{"formula": "AuInO2", "sg": "R-3m", "xc": "MACE-MPA-0 (machine-learned potential)", "cell volume (hexagonal axes, 12 atoms) [Å³]": 186.8}
{"formula": "TlCrCl3", "sg": "I4/mcm", "xc": "r2SCAN+U", "cell volume (Z = 4) [Å³]": 498.6}
{"formula": "HfTiN2", "sg": "P-3m1", "xc": "PBE", "cell volume [Å³]": 44.40, "number of atoms in the cell": 4}
{"formula": "HfSe2", "sg": "R-3m", "xc": "r2SCAN+D3(BJ)", "cell volume (hexagonal axes) [Å³]": 231.3, "number of atoms in the cell": 9, "volume per atom [Å³]": 25.70}
{"formula": "Cs2TiS3", "sg": "Cmcm", "xc": "PBEsol", "cell volume [Å³]": 719.5, "number of atoms in the cell": 24}
{"formula": "scheelite HfGeO4", "xc": "r2SCAN+rVV10", "cell volume (24 atoms) [Å³]": 246.2, "volume per atom [Å³]": 10.26}
{"formula": "NaInI4", "sg": "P21/c", "xc": "r2SCAN+rVV10", "cell volume (Z = 4) [Å³]": 983.0}
{"formula": "Mg3Zn3In8", "sg": "Immm", "xc": "r²SCAN", "cell volume [Å³]": 637.3, "number of atoms in the cell": 28}
{"formula": "Zr3B4", "sg": "Immm", "xc": "r²SCAN", "cell volume [Å³]": 169.9, "number of atoms in the cell": 14}
{"formula": "GaFeO3", "sg": "R-3", "xc": "PBEsol", "cell volume (hexagonal axes) [Å³]": 296.7, "number of atoms in the cell": 30}
{"formula": "MoPt4S6Se4", "sg": "P3m1", "xc": "rev-vdW-DF2", "cell volume [Å³]": 290.6, "number of atoms in the cell": 15}
{"formula": "IrSi2", "sg": "P4/mmm", "xc": "r²SCAN", "cell volume [Å³]": 45.12, "number of atoms in the cell": 3, "volume per atom [Å³]": 15.04}
{"formula": "Au", "sg": "Fm-3m", "xc": "SCAN", "cell volume [Å³]": 69.69, "number of atoms in the cell": 4}
{"formula": "BaPtZn3", "sg": "Cmcm", "xc": "r²SCAN", "cell volume [Å³]": 444.2, "number of formula units Z": 4}
{"formula": "MgRu4Sn3", "sg": "I4/mmm", "xc": "r²SCAN", "cell volume [Å³]": 254.9, "number of formula units Z": 2}
{"formula": "Sr2CaMgSi2", "sg": "P4/nmm", "xc": "LAK", "cell volume [Å³]": 340.1, "number of atoms in the cell": 12, "volume per atom [Å³]": 28.34}
{"formula": "ScAgF4", "sg": "P21/c", "xc": "PET-MAD-S 1.6+D3(BJ) (machine-learned potential)", "cell volume [Å³]": 168.2, "number of atoms in the cell": 12, "volume per atom [Å³]": 14.02}
{"formula": "TaVSe5", "sg": "P-1", "xc": "PET-MAD-S 1.6 (machine-learned potential)", "cell volume (14 atoms) [Å³]": 308.9}
{"formula": "Ca2NbBiO6", "sg": "R3", "xc": "MACE-MPA-0 (machine-learned potential)", "cell volume (hexagonal axes, 30 atoms) [Å³]": 447.3, "volume per atom [Å³]": 14.91}
{"formula": "In4Ga2Se3S3", "sg": "Cm", "xc": "PBE+D3(BJ)", "cell volume [Å³]": 575.9, "number of atoms in the cell": 24}
{"formula": "TlPbY15Ni15O56", "sg": "C2", "xc": "r2SCAN+U", "cell volume [Å³]": 1922, "number of formula units Z": 2}
{"formula": "Ba6Sn2Ge", "sg": "P-62m", "xc": "r²SCAN", "cell volume (Z = 1) [Å³]": 381.0, "volume per atom [Å³]": 42.33}
{"formula": "Sc3Pt4In4", "sg": "Immm", "xc": "r²SCAN", "cell volume (22 atoms) [Å³]": 434.3, "volume per atom [Å³]": 19.74}
{"formula": "YSbO4", "sg": "C2/c", "xc": "r²SCAN", "cell volume [Å³]": 297.6, "number of formula units Z": 4, "volume per atom [Å³]": 12.40}